{"formula": "tetragonal intermetallic CaFe₄Al₈", "sg": "I4/mmm", "xc": "r²SCAN", "crystal density [g/cm3]": 4.13, "formation energy with respect to competing phases [meV/atom]": -25, "E_coh [eV/atom]": 4.11, "electronic DOS g(E_F) [per eV per atom]": 0.46}
{"formula": "cubic cobalt gallium germanide (Co₂GaGe)", "sg": "Fm3̄m", "case": "(001) in-plane biaxial strain of +1.5%", "xc": "r²SCAN", "crystal density [g/cm3]": 9.029, "mean distance to the closest neighbouring atom [Å]": 2.496, "shortest center-to-vertex distance in the Co coordination polyhedron [Å]": 2.496, "distance from cobalt to the furthest atom in its first coordination sphere [Å]": 2.496, "ε_⊥ (normal to the (001) plane) [%]": -1.460}
{"formula": "monoclinic Zr₈C₃N₂", "sg": "C2/m", "xc": "r²SCAN", "crystal density [g/cm3]": 6.47, "formation energy with respect to competing phases [meV/atom]": 27, "E_coh [eV/atom]": 7.14, "electronic DOS g(E_F) [per eV per atom]": 0.36}
{"formula": "orthorhombic LiBaSr₂Sc₂GaAs₂O₅", "sg": "Cmme", "xc": "r²SCAN", "crystal density [g/cm3]": 4.99, "formation energy with respect to competing phases [meV/atom]": -10, "E_coh [eV/atom]": 5.34}